Calculations on Ag7TaS6 in Pc with r²SCAN yield a m*_DOS (electrons) of 0.30 m_e, an effective conduction band density of states (300 K) of 4.1e+18 cm^-3, a gap to the next-higher conduction band of 0.50 eV, a hole effective mass of 1.3 m_e, a hole DOS mass m_dh of 2.1 m_e and an effective valence band density of states (300 K) of 7.4e+19 cm^-3.